K₃HoSi₂O₇ [P6₃/mcm] by r2SCAN => mean Bader charge on potassium atoms 0.85 e, mean Bader charge on holmium atoms 2.26 e, mean Bader charge on silicon atoms 3.31 e, mean Bader charge on oxygen atoms -1.63 e